Simulation summary

At the r²SCAN level, Cr3Al [R-3m] shows an incompressibility of 112 GPa. According to r²SCAN, Na5GeAs3 [P21/c] has an incompressibility of 29 GPa. According to r²SCAN, Al2Ni9Ta [P4/mmm, no. 123] has an incompressibility of 216 GPa. At the r2SCAN+rVV10 level, FePaSb2 [P4/nmm, no. 129] shows an incompressibility of 94 GPa. At the r2SCAN+rVV10 level, C2H5N3NaO4PS [P-1, no. 2] shows an incompressibility of 24 GPa. According to PBEsol, Al4PAsSb2 [Pmm2, no. 25] has an incompressibility of 65 GPa. At the r²SCAN level, La3Pd5 [P-62m] shows an incompressibility of 90 GPa. At the r²SCAN level, RuW2Ta3 [P4/mmm, no. 123] shows an incompressibility of 265 GPa. According to r²SCAN, Zr5CaN6 [C2/m, no. 12] has an incompressibility of 236 GPa. According to HSE06, Ga3PtSc2 [P3m1, no. 156] has an incompressibility of 98 GPa. At the r²SCAN level, AlPtPd [Pnma, no. 62] shows an incompressibility of 201 GPa. According to r²SCAN, Ga4Rh5Sr2 [Fmmm, no. 69] has an incompressibility of 105 GPa. According to AFQMC, under hydrostatic pressure, sellaite (magnesium difluoride) (at the r²SCAN equilibrium geometry) (remark: in a supercell of 12 atoms, carried to the infinite crystal by the RPA) has an incompressibility of 100 GPa. In the lab, MgF2 (P42/mnm) shows a bulk modulus of 99.1 GPa. According to r2SCAN+rVV10, PtGeSe4 [C2/m, no. 12] has an incompressibility of 45 GPa. At the r²SCAN level, AgHfSc [Cmcm, no. 63] shows an incompressibility of 92 GPa. According to r²SCAN, IrCa2SrO5 [Immm, no. 71] has an incompressibility of 139 GPa. According to PET-OMat-S (machine-learned potential), CoAgCu2Al6 [P3m1] has an incompressibility of 107 GPa. According to r²SCAN, Al5Zn3Sr2 [Ibam, no. 72] has an incompressibility of 61 GPa. At the r²SCAN level, YSr2O3 [Immm, no. 71] shows an incompressibility of 110 GPa. At the r²SCAN level, lanthanum(III) molybdate [C2/c, no. 15] shows an incompressibility of 59 GPa. At the PET-OMat-S (machine-learned potential) level, CrTa2HfC3 [R3m, no. 160] shows an incompressibility of 230 GPa. According to PBEsol, magnesium silicofluoride [Fm-3m, no. 225] has an incompressibility of 88 GPa. According to r²SCAN, Li14Zn12N13 [P1] has an incompressibility of 123 GPa. According to r²SCAN, PtNiTa4 [P4/mcc, no. 124] has an incompressibility of 240 GPa.